Computed values

- ZrSb2 (space group I4/mcm): DFT-r2SCAN ρλ product along the least favorable axis 98.5 ×10⁻¹⁶ Ω m²
- monoclinic Tl2Np2HfS6 (space group C2/m), Mössbauer signal from 237Np nuclei: r²SCAN+rVV10 chemical isomer shift of neptunium with respect to NpAl2 19 mm/s
- RuTlOCl4, 2D sheet: HISS WF 7.34 eV
- HfTi3Bi (space group C2/m): DFT-r2SCAN Hf-site V_zz 14.7 ×10²¹ V/m², electric field gradient asymmetry η at the hafnium nucleus 0.13, Hf quadrupolar coupling magnitude 1195 MHz, highest NQR transition frequency for Hf 256 MHz, Bi-site V_zz 8.81 ×10²¹ V/m², electric field gradient asymmetry η at the bismuth nucleus 0.81
- orthorhombic Sr2ZnS3 (space group Pnma), lithium replacing strontium, 4c lattice site at (0.24, 0.25, 0.96) in reduced coordinates: r²SCAN with HSE06 band edges (remark: further charges may be stable) no-phonon line energy for electron trapping by the defect in charge state 0 2.85 eV, Franck–Condon relaxation energy on electron trapping by the 0 charge state 0.65 eV, average vibrational quantum for electron capture by a centre of charge 0 26 meV, Huang–Rhys factor (lower bound) for electron capture in the 0 charge state 25.1, classical barrier for nonradiative electron capture in the 0 charge state 1.87 eV, PL peak position for radiative electron capture by the 0 charge state 2.20 eV
- LiAlOS (space group Pmc21): DFT-HSE06 calculated bandgap 5.14 eV
- cubic Ba2IrNbO6 (space group Fm-3m): DFT-r2SCAN Frohlich constant for electrons 1.24, polaron binding energy for electrons 81 meV, polaron effective mass m*_p (electron) 0.54 m0, hole Fröhlich coupling constant 2.40, binding energy of the hole polaron 159 meV
- Ba4SeTe3 (space group Pmmm), at 3 GPa: DFT-r2SCAN lowest ω_opt(Γ) (< 0 if imaginary) 41.51 cm-1, mean clamped-ion dielectric constant 5.465, n_avg (long-wavelength limit, mean over directions) 2.338